First-principles data

- ordered W₀.₂₅Mo₀.₇₅S₀.₂₅Se₁.₇₅ in Pm: rev-vdW-DF2 unit cell volume (12 atoms) 242.6 Å³
- V3Co2Ir in C2/m: PET-OMat-S (machine-learned potential) conventional cell volume 150.0 Å³, number of atoms in the cell 12
- Ag₃Bi₂PSe₆ in P3̄m1: PET-MAD-S 1.6 (machine-learned potential) cell volume 279.3 Å³, number of formula units Z 1
- Nb₂O₆Ta in P4₂/mnm: r²SCAN volume of the unit cell 213.8 Å³, number of atoms in the cell 18
- Cl₃LiZn in C2/m: r2SCAN+rVV10 unit cell volume (Z = 4) 453.4 Å³, volume per atom 22.67 Å³
- AlCMoTi in P6₃mc: PET-OMAD-S (machine-learned potential) unit cell volume 105.2 Å³, number of formula units Z 2
- Al₇P₄Sb₃ in R3: r²SCAN unit cell volume (hexagonal axes, 42 atoms) 1006 Å³, volume per atom 23.95 Å³
- Na3LuCl6 in R3: PBEsol+SOC volume of the conventional unit cell (hexagonal axes, 30 atoms) 759.9 Å³
- O₃TiZn in C2/m: r2SCAN+D3(BJ) volume of the unit cell (20 atoms) 222.6 Å³
- SnZn3 in Pm-3m: SevenNet-0 (machine-learned potential) cell volume 74.60 Å³, number of formula units Z 1
- BF₁₀Ge₆LiN₆ in P3̄: vdW-DF-cx cell volume (Z = 2) 667.7 Å³
- AlBe₆LiS₁₆Zn₈ in P1: r2SCAN+rVV10 unit cell volume 553.6 Å³, number of atoms in the cell 32, volume per atom 17.30 Å³
- FeSe₂Tl in C2/m: HSE03 (remark: not the ground state; doubtful) unit cell volume (Z = 4) 414.3 Å³, volume per atom 25.89 Å³
- Hg₂S₃Zn in P3m1: LDA unit-cell volume (6 atoms) 134.9 Å³
- InNi₂U in Fm3̄m: MACE-MPA-0 (machine-learned potential) volume of the unit cell 281.0 Å³, number of atoms in the cell 16
- Be₂S₂SeZn in Cmc2₁: GGA-PBEsol conventional cell volume 398.0 Å³, number of atoms in the cell 24
- LiMg3Rh4Zn4 in Cm: GGA-PBEsol unit cell volume (Z = 2) 337.3 Å³
- Ge₄Pb₃Pd₈Sn in Cm: GGA-PBE cell volume V 618.4 Å³, number of formula units Z 2
- LuRh₃ in P6₃/mmc: r²SCAN unit cell volume 126.5 Å³, number of atoms in the cell 8
- Hf₂N₅W₃ in I4/mmm: GGA-PBE unit cell volume (20 atoms) 218.3 Å³
- Zn8Al15VO32 in R-3m: r2SCANh unit cell volume (hexagonal axes, Z = 3) 1583 Å³
- ordered CsAl₀.₅In₀.₅C₂O₆ in P1̄: GGA-PBEsol unit cell volume 280.8 Å³, number of atoms in the cell 20
- Na₄PdPt in R3̄m: PET-OMat-S (machine-learned potential) unit cell volume (hexagonal axes) 486.4 Å³, number of atoms in the cell 18
- GdH₄Rh₃ in Pm3̄n: r²SCAN conventional cell volume 156.6 Å³, number of atoms in the cell 16, volume per atom 9.790 Å³